{"formula": "anti-CdCl2-type diyttrium carbide", "xc": "HSE06", "lowest optical phonon at the zone centre (negative if imaginary) [cm⁻¹]": 127.8}
{"formula": "samarium metaborate (SmB3O6)", "sg": "No. 15", "case": "T = 600 K", "xc": "r2SCAN", "lattice thermal conductivity [W/(m K)]": 3.2, "isotopically pure lattice thermal conductivity [W/(m K)]": 3.3, "lattice thermal conductivity in 100 nm grains [W/(m K)]": 3.0, "lattice thermal diffusivity [mm²/s]": 0.94, "isochoric heat capacity [MJ/(m³ K)]": 3.39, "heat capacity weighted anharmonic linewidth percent of frequency": 3.9}
{"formula": "SrCa3Mg4Si8O24", "sg": "P2", "xc": "r2SCAN", "shear modulus [GPa]": 74, "Young's modulus [GPa]": 183}
{"formula": "GeAs4S8", "sg": "No. 216", "xc": "r2SCAN+rVV10", "energy above hull [meV/atom]": 78, "cohesive energy [eV/atom]": 3.29, "density [g/cm³]": 3.60}
{"formula": "SmRh2Ge2", "sg": "No. 139", "xc": "r2SCAN", "bulk modulus [GPa]": 141}
{"formula": "AsSCl", "sg": "No. 14", "xc": "r2SCAN+rVV10", "energy above hull [meV/atom]": 6, "cohesive energy [eV/atom]": 2.98, "density [g/cm³]": 3.19}
{"formula": "CaAsH", "sg": "P21/m", "xc": "r2SCAN", "lowest optical phonon at the zone centre (negative if imaginary) [cm⁻¹]": 77.33}
{"formula": "NbV5Cr6", "sg": "No. 71", "xc": "r2SCAN", "net magnetic moment [μB/atom]": 0.35}
{"formula": "tetragonal Pa(110)/orthorhombic ZrSi(010) junction", "xc": "r2SCAN+rVV10", "work of separation [J/m²]": 3.31, "shortest distance across [Å]": 2.83, "contact potential [eV]": -0.81}
{"formula": "La2MgMnSe5", "sg": "No. 36", "xc": "r2SCAN", "distance to the next valence band of its spin [eV]": 0.07}
{"formula": "BaMg4Ga2", "sg": "No. 65", "xc": "r2SCAN", "bulk modulus [GPa]": 40}
{"formula": "TiFeNi6", "sg": "No. 123", "xc": "r2SCAN", "permittivity at 633 nm (ε1)": -5.1, "permittivity at 633 nm (ε2)": 46}
{"formula": "Sr2CdCu", "sg": "R3m", "xc": "r2SCAN", "formation energy [eV/atom]": -0.14}
{"formula": "La2Mn2Ge2N", "sg": "No. 12", "xc": "r2SCAN", "net magnetic moment [μB/atom]": 0.00}
{"formula": "ScCrRh14", "sg": "No. 123", "xc": "r2SCAN", "states at the Fermi level per eV per atom of its element (Sc 3d)": 0.29, "states at the Fermi level per eV per atom of its element (Cr 3d)": 0.80, "states at the Fermi level per eV per atom of its element (Rh 4d)": 1.05}
{"formula": "ZrSb", "sg": "No. 198", "xc": "r2SCAN", "reflectance (450 nm) [%]": 43, "reflectance (550 nm) [%]": 46, "reflectance (633 nm) [%]": 47, "reflectance (650 nm) [%]": 47}
{"formula": "SrY3S4", "sg": "No. 65", "xc": "r2SCAN", "mean Bader charge (Sr) [e]": 1.39, "mean Bader charge (Y) [e]": 1.77, "mean Bader charge (S) [e]": -1.67}
{"formula": "Pb5GeBr12", "sg": "No. 12", "xc": "r2SCAN+rVV10", "energy above hull [meV/atom]": 41, "cohesive energy [eV/atom]": 3.01, "density [g/cm³]": 5.60, "formation energy with spin-orbit coupling [eV/atom]": -0.853}
{"formula": "Zn2Sn2AsP3", "sg": "No. 5", "xc": "r2SCAN", "hole mass (at 19° from a) [m_e]": 0.27, "hole mass (along b) [m_e]": 0.42, "hole mass (at 19° from the normal to the ab plane) [m_e]": 0.78}
{"formula": "AgZn4Al2", "sg": "No. 12", "xc": "PBEsol", "remark": "without LO-TO splitting", "highest zone-center phonon frequency [cm-1]": 484}
{"formula": "Bi2S3", "sg": "C2/m", "case": "(20-1) surface, ending in S over S and 2 Bi", "xc": "r2SCAN+rVV10", "tensile surface stress averaged over directions [N/m]": 0.5}
{"formula": "K2AuAsS4", "sg": "No. 11", "xc": "r2SCAN+rVV10", "elastic constant (C11) [GPa]": 34.5, "elastic constant (C12) [GPa]": 6.8, "elastic constant (C13) [GPa]": 14.4, "elastic constant (C22) [GPa]": 52.2, "elastic constant (C23) [GPa]": 10.2, "elastic constant (C33) [GPa]": 52.4}
{"formula": "Sr4AgZn3", "sg": "No. 25", "xc": "r2SCAN", "elastic constant (C11) [GPa]": 35.3, "elastic constant (C12) [GPa]": 23.9, "elastic constant (C13) [GPa]": 21.6, "elastic constant (C22) [GPa]": 44.5, "elastic constant (C23) [GPa]": 22.2, "elastic constant (C33) [GPa]": 31.0}
{"formula": "Zr3NiIrPtAl3", "sg": "No. 174", "xc": "r2SCAN", "calculated band gap [eV]": 0.00}
{"formula": "GaRhCl6", "sg": "No. 5", "xc": "HSE06", "calculated least direct gap [eV]": 3.55, "calculated band gap with spin-orbit coupling [eV]": 3.47}
{"formula": "BaGeP2", "sg": "I-42d", "xc": "r2SCAN+rVV10", "calculated least direct gap [eV]": 0.93}
{"formula": "BaLa2ZnS5", "sg": "No. 140", "case": "La-on-Ba antisite", "xc": "HSE06", "transition level above valence band (+1/0) [eV]": 2.32, "transition level below conduction band (+1/0) [eV]": 0.02}
{"formula": "In4AlN5", "sg": "Imm2", "xc": "r2SCAN", "density [g/cm³]": 6.406, "mean distance to the nearest neighbour [Å]": 2.052, "lattice constant a [Å]": 3.428, "lattice constant b [Å]": 17.30, "lattice constant c [Å]": 4.862, "mean distance from N to its 4 nearest neighbours [Å]": 2.112}
{"formula": "InSb0.25As0.75/AlSb0.5625As0.4375 heterostructure, coherently strained to (001)-oriented InAs", "xc": "HSE06 + SOC", "electron barrier from the first layer into the second [eV]": 1.012, "hole barrier from the first layer into the second [eV]": 0.261, "calculated first layer's gap [eV]": 0.063, "calculated second layer's gap [eV]": 1.336}
{"formula": "AgCdPuO5", "sg": "No. 15", "xc": "r2SCAN+U", "formation energy [eV/atom]": -1.58}
{"formula": "AgScV2O7", "sg": "No. 5", "case": "conduction electrons", "xc": "HSE06 + SOC", "highest power factor over relaxation time (300 K) [×10¹⁰ W/(m K² s)]": 12, "highest power factor over relaxation time (600 K) [×10¹⁰ W/(m K² s)]": 23, "highest power factor over relaxation time (900 K) [×10¹⁰ W/(m K² s)]": 26}
{"formula": "CdZn5", "sg": "No. 189", "xc": "PBEsol", "volume [Å³/atom]": 15.3}